DFT results

SnWO4 in Pnna / r²SCAN / depth of the self-trapped electron's level 1.11 eV / electron self-trapping energy 0.24 eV